DFT results

* TiIrAg2 in P4/mmm: DFT (PBEsol) (remark: another spin order may be lower) total spin moment 0.62 μB per formula unit
* Sr8CuAg2 in Cm: DFT (r2SCAN) net moment per formula unit 0.68 μB